Computed values

Crystal  Space group  Method  Least direct gap by evGW0 [eV]
magnesium zinc nitride Mg2ZnN2  I4/mmm  evGW0 from r2SCAN  4.12
TiGe3O8  Immm  evGW0 from r2SCAN  4.59